DFT results

Mn2Rh5ZnB2 (manganese rhodium zinc boride) (P4/mbm) / DFT-r2SCAN / calculated band gap 0.00 eV
Se2PtS6 (C2/m) / HSE06+D3 / calculated band gap 1.14 eV
Ba3SnN (barium tin nitride) (P63/mmc) / r2SCAN-L / calculated band gap 0.00 eV
Al3Sb2As (Cmcm), uniaxial [001] strain of -1.2% / mBEEF / calculated band gap 0.00 eV
Li9NS3 (Pm-3m) / DFT-HSE06 / calculated band gap 3.49 eV
Nb4Al intermetallic (Fmmm), uniaxial [001] strain of -0.75% / DFT-r2SCAN / calculated band gap 0.00 eV
Y2Mg3Ag intermetallic (Pmm2) / DFT-r2SCAN / calculated band gap 0.00 eV
YInCO (P63mc) / DFT-PBEsol / calculated band gap 1.14 eV
YbMgSn (P-62m) / DFT-r2SCAN / calculated band gap 0.00 eV
Be2MnF6 (C2/c) / r2SCAN+U / calculated band gap 4.92 eV
Cs3La2CeTe6 (cesium lanthanum cerium telluride) (C2/m) / DFT-HSE06 / calculated band gap 2.19 eV
Ti2TaNbGe2 (titanium tantalum niobium germanide) (P-4m2), with the lattice vectors of Sc2TaNbGe2 / HISS+SOC / calculated band gap 0.00 eV
BaYCo2O5 (barium yttrium cobalt oxide) (P1) / DFT-HSE06 / calculated band gap 0.00 eV
Zn5CoMo6O24 (zinc cobalt molybdenum oxide) (P-4m2) / r2SCAN+U / calculated band gap 3.54 eV
C13H13BrN2O3 (P-1) / DFT-HSE06 / calculated band gap 5.06 eV
rhombohedral potassium iodate / r2SCANh / calculated band gap 3.73 eV [measured: KIO3 (P1): optical gap 4.02 eV (single crystal, 298 K, optical absorption edge)]